DFT results

At the r2SCAN level, β-copper tetraborate (CuB4O7) shows a vibrational entropy S_vib at T = 50 K of 2 J/(mol K), a vibrational entropy S_vib at T = 100 K of 14 J/(mol K), a vibrational entropy S_vib at T = 200 K of 54 J/(mol K), a vibrational entropy S_vib at T = 298 K of 102 J/(mol K), a vibrational entropy S_vib at T = 600 K of 239 J/(mol K) and a vibrational entropy S_vib at T = 1000 K of 371 J/(mol K).
According to r2SCAN, Li3LaY2Se6 (C2/m, No. 12) has a vibrational entropy S_vib at T = 50 K of 53 J/(mol K), a vibrational entropy S_vib at T = 100 K of 166 J/(mol K), a vibrational entropy S_vib at T = 200 K of 337 J/(mol K), a vibrational entropy S_vib at T = 298 K of 449 J/(mol K), a vibrational entropy S_vib at T = 600 K of 654 J/(mol K) and a vibrational entropy S_vib at T = 1000 K of 805 J/(mol K).
According to r2SCAN, Rb2NaRhF6 (Fm-3m, No. 225) has a vibrational entropy S_vib at T = 50 K of 32 J/(mol K), a vibrational entropy S_vib at T = 100 K of 99 J/(mol K), a vibrational entropy S_vib at T = 200 K of 213 J/(mol K), a vibrational entropy S_vib at T = 298 K of 295 J/(mol K), a vibrational entropy S_vib at T = 600 K of 457 J/(mol K) and a vibrational entropy S_vib at T = 1000 K of 582 J/(mol K).
At the r2SCAN level, Cr3Ge (Pm-3n, No. 223) shows a vibrational entropy S_vib at T = 50 K of 4.0 J/(mol K), a vibrational entropy S_vib at T = 100 K of 24.4 J/(mol K), a vibrational entropy S_vib at T = 200 K of 70.4 J/(mol K), a vibrational entropy S_vib at T = 298 K of 105.2 J/(mol K), a vibrational entropy S_vib at T = 600 K of 171.6 J/(mol K) and a vibrational entropy S_vib at T = 1000 K of 221.6 J/(mol K).
At the r²SCAN+rVV10 level, MnV2Se4S2 (R3m, No. 160) shows a vibrational entropy S_vib at T = 50 K of 21.6 J/(mol K), a vibrational entropy S_vib at T = 100 K of 80.1 J/(mol K), a vibrational entropy S_vib at T = 200 K of 189.9 J/(mol K), a vibrational entropy S_vib at T = 298 K of 268.2 J/(mol K), a vibrational entropy S_vib at T = 600 K of 418.5 J/(mol K) and a vibrational entropy S_vib at T = 1000 K of 531.0 J/(mol K).
At the r²SCAN+rVV10 level, Ba3ThSe7 (Imm2, No. 44) shows a vibrational entropy S_vib at T = 50 K of 80 J/(mol K), a vibrational entropy S_vib at T = 100 K of 205 J/(mol K), a vibrational entropy S_vib at T = 200 K of 372 J/(mol K), a vibrational entropy S_vib at T = 298 K of 476 J/(mol K), a vibrational entropy S_vib at T = 600 K of 666 J/(mol K) and a vibrational entropy S_vib at T = 1000 K of 805 J/(mol K).
According to r²SCAN+U+rVV10, Cs2KCoCl6 (Immm, No. 71) has a vibrational entropy S_vib at T = 50 K of 91 J/(mol K), a vibrational entropy S_vib at T = 100 K of 196 J/(mol K), a vibrational entropy S_vib at T = 200 K of 340 J/(mol K), a vibrational entropy S_vib at T = 298 K of 434 J/(mol K), a vibrational entropy S_vib at T = 600 K of 604 J/(mol K) and a vibrational entropy S_vib at T = 1000 K of 730 J/(mol K).
At the r2SCAN level, Ni2B (dinickel boride) (I4/mcm, No. 140) shows a vibrational entropy S_vib at T = 50 K of 2.1 J/(mol K), a vibrational entropy S_vib at T = 100 K of 12.6 J/(mol K), a vibrational entropy S_vib at T = 200 K of 39.0 J/(mol K), a vibrational entropy S_vib at T = 298 K of 61.5 J/(mol K), a vibrational entropy S_vib at T = 600 K of 108.3 J/(mol K) and a vibrational entropy S_vib at T = 1000 K of 145.5 J/(mol K). When it is measured, the standard entropy is 66.3 J/(mol K) (tetragonal, 298 K).
According to r2SCAN, ScCoSi (Pnma, No. 62) has a vibrational entropy S_vib at T = 50 K of 2.4 J/(mol K), a vibrational entropy S_vib at T = 100 K of 14.7 J/(mol K), a vibrational entropy S_vib at T = 200 K of 45.9 J/(mol K), a vibrational entropy S_vib at T = 298 K of 70.5 J/(mol K), a vibrational entropy S_vib at T = 600 K of 119.1 J/(mol K) and a vibrational entropy S_vib at T = 1000 K of 156.6 J/(mol K).
At the r2SCAN level, TiCuSn (P63mc, No. 186) shows a vibrational entropy S_vib at T = 50 K of 10.5 J/(mol K), a vibrational entropy S_vib at T = 100 K of 35.1 J/(mol K), a vibrational entropy S_vib at T = 200 K of 75.6 J/(mol K), a vibrational entropy S_vib at T = 298 K of 102.9 J/(mol K), a vibrational entropy S_vib at T = 600 K of 153.9 J/(mol K) and a vibrational entropy S_vib at T = 1000 K of 191.7 J/(mol K).
At the r2SCAN level, CuInF6 (R-3, No. 148) shows a vibrational entropy S_vib at T = 50 K of 13.6 J/(mol K), a vibrational entropy S_vib at T = 100 K of 49.6 J/(mol K), a vibrational entropy S_vib at T = 200 K of 124.8 J/(mol K), a vibrational entropy S_vib at T = 298 K of 186.4 J/(mol K), a vibrational entropy S_vib at T = 600 K of 312.0 J/(mol K) and a vibrational entropy S_vib at T = 1000 K of 410.4 J/(mol K).
At the r2SCAN level, SnSbF5 (Cc, No. 9) shows a vibrational entropy S_vib at T = 50 K of 37.1 J/(mol K), a vibrational entropy S_vib at T = 100 K of 87.5 J/(mol K), a vibrational entropy S_vib at T = 200 K of 170.1 J/(mol K), a vibrational entropy S_vib at T = 298 K of 229.6 J/(mol K), a vibrational entropy S_vib at T = 600 K of 343.7 J/(mol K) and a vibrational entropy S_vib at T = 1000 K of 431.2 J/(mol K).
At the r2SCAN level, SrSc4Si5O17 (P21/m, No. 11) shows a vibrational entropy S_vib at T = 50 K of 19 J/(mol K), a vibrational entropy S_vib at T = 100 K of 86 J/(mol K), a vibrational entropy S_vib at T = 200 K of 256 J/(mol K), a vibrational entropy S_vib at T = 298 K of 416 J/(mol K), a vibrational entropy S_vib at T = 600 K of 783 J/(mol K) and a vibrational entropy S_vib at T = 1000 K of 1099 J/(mol K).
According to r2SCAN, NiGaCr4Se8 (F-43m, No. 216) has a vibrational entropy S_vib at T = 50 K of 38 J/(mol K), a vibrational entropy S_vib at T = 100 K of 137 J/(mol K), a vibrational entropy S_vib at T = 200 K of 316 J/(mol K), a vibrational entropy S_vib at T = 298 K of 442 J/(mol K), a vibrational entropy S_vib at T = 600 K of 678 J/(mol K) and a vibrational entropy S_vib at T = 1000 K of 854 J/(mol K).
According to r2SCAN, Li2PdP2O7 (Imma) has a vibrational entropy S_vib at T = 50 K of 14 J/(mol K), a vibrational entropy S_vib at T = 100 K of 44 J/(mol K), a vibrational entropy S_vib at T = 200 K of 118 J/(mol K), a vibrational entropy S_vib at T = 298 K of 185 J/(mol K), a vibrational entropy S_vib at T = 600 K of 346 J/(mol K) and a vibrational entropy S_vib at T = 1000 K of 485 J/(mol K).
At the r2SCAN level, Sc3GeS2 (Immm, No. 71) shows a vibrational entropy S_vib at T = 50 K of 7.2 J/(mol K), a vibrational entropy S_vib at T = 100 K of 38.4 J/(mol K), a vibrational entropy S_vib at T = 200 K of 108.0 J/(mol K), a vibrational entropy S_vib at T = 298 K of 159.6 J/(mol K), a vibrational entropy S_vib at T = 600 K of 259.2 J/(mol K) and a vibrational entropy S_vib at T = 1000 K of 334.8 J/(mol K).
According to r2SCAN, NaBaZrF7 (Pnma, No. 62) has a vibrational entropy S_vib at T = 50 K of 23 J/(mol K), a vibrational entropy S_vib at T = 100 K of 78 J/(mol K), a vibrational entropy S_vib at T = 200 K of 183 J/(mol K), a vibrational entropy S_vib at T = 298 K of 263 J/(mol K), a vibrational entropy S_vib at T = 600 K of 424 J/(mol K) and a vibrational entropy S_vib at T = 1000 K of 549 J/(mol K).
At the r²SCAN+rVV10 level, Ag2MnP2S6 (C2/c, No. 15) shows a vibrational entropy S_vib at T = 50 K of 51 J/(mol K), a vibrational entropy S_vib at T = 100 K of 123 J/(mol K), a vibrational entropy S_vib at T = 200 K of 245 J/(mol K), a vibrational entropy S_vib at T = 298 K of 336 J/(mol K), a vibrational entropy S_vib at T = 600 K of 513 J/(mol K) and a vibrational entropy S_vib at T = 1000 K of 649 J/(mol K).
At the r2SCAN level, LaZn3As3 (Pnma, No. 62) shows a vibrational entropy S_vib at T = 50 K of 35.7 J/(mol K), a vibrational entropy S_vib at T = 100 K of 102.9 J/(mol K), a vibrational entropy S_vib at T = 200 K of 203.0 J/(mol K), a vibrational entropy S_vib at T = 298 K of 268.1 J/(mol K), a vibrational entropy S_vib at T = 600 K of 387.8 J/(mol K) and a vibrational entropy S_vib at T = 1000 K of 476.7 J/(mol K).
According to r²SCAN+rVV10, TiF4 (titanium tetrafluoride) (P21/c, No. 14) has a vibrational entropy S_vib at T = 50 K of 9.0 J/(mol K), a vibrational entropy S_vib at T = 100 K of 32.5 J/(mol K), a vibrational entropy S_vib at T = 200 K of 78.5 J/(mol K), a vibrational entropy S_vib at T = 298 K of 114.5 J/(mol K), a vibrational entropy S_vib at T = 600 K of 191.0 J/(mol K) and a vibrational entropy S_vib at T = 1000 K of 252.0 J/(mol K). As measured, TiF4 (amorphous) has a standard entropy of 133.97 J/(mol K) (298 K).
According to r²SCAN+U, MnCrSb2O8 (Cmmm) has a vibrational entropy S_vib at T = 50 K of 7 J/(mol K), a vibrational entropy S_vib at T = 100 K of 35 J/(mol K), a vibrational entropy S_vib at T = 200 K of 114 J/(mol K), a vibrational entropy S_vib at T = 298 K of 190 J/(mol K), a vibrational entropy S_vib at T = 600 K of 364 J/(mol K) and a vibrational entropy S_vib at T = 1000 K of 508 J/(mol K).
According to r2SCAN, Lu2Cu(SO4)2(TeO3)2 (P-1, No. 2) has a vibrational entropy S_vib at T = 50 K of 44 J/(mol K), a vibrational entropy S_vib at T = 100 K of 134 J/(mol K), a vibrational entropy S_vib at T = 200 K of 300 J/(mol K), a vibrational entropy S_vib at T = 298 K of 435 J/(mol K), a vibrational entropy S_vib at T = 600 K of 729 J/(mol K) and a vibrational entropy S_vib at T = 1000 K of 976 J/(mol K).
According to r2SCAN, BaCu(CO3)F2 (Pbcm) has a vibrational entropy S_vib at T = 50 K of 16.8 J/(mol K), a vibrational entropy S_vib at T = 100 K of 56.0 J/(mol K), a vibrational entropy S_vib at T = 200 K of 128.0 J/(mol K), a vibrational entropy S_vib at T = 298 K of 181.6 J/(mol K), a vibrational entropy S_vib at T = 600 K of 294.4 J/(mol K) and a vibrational entropy S_vib at T = 1000 K of 388.0 J/(mol K).
At the r2SCAN level, MgSn2O5 (Cmcm, No. 63) shows a vibrational entropy S_vib at T = 50 K of 7.2 J/(mol K), a vibrational entropy S_vib at T = 100 K of 31.2 J/(mol K), a vibrational entropy S_vib at T = 200 K of 91.2 J/(mol K), a vibrational entropy S_vib at T = 298 K of 144.0 J/(mol K), a vibrational entropy S_vib at T = 600 K of 262.4 J/(mol K) and a vibrational entropy S_vib at T = 1000 K of 359.2 J/(mol K).